Crystal & Symmetry & Case & Theory & Remark & Result \\
\hline
CaSc$_{2}$GaO & P4/mmm & - & r2SCAN & - & nearest neighbours (Sc–O) 2.20 Å; nearest neighbours (Ca–O) 2.30 Å; nearest neighbours (Ca–Ga) 3.11 Å \\
cubic BN & - & point defect V$_\text{B}$ & HSE06 & - & transition level above valence band (-2/-3) 3.82 eV; transition level below conduction band (-2/-3) 1.97 eV \\
Sr$_{2}$In$_{2}$O$_{5}$ & C2/m & point defect In$_\text{i}$ & DD-RSH-CAM & further charges may be stable & transition level above valence band (+3/+1) 3.74 eV; transition level below conduction band (+3/+1) 0.44 eV; transition level above valence band (+1/0) 4.15 eV; transition level below conduction band (+1/0) 0.02 eV \\
Cu$_{2}$CdSiSeS$_{3}$ & Cm & - & HSE06 & - & calculated band gap 2.09 eV \\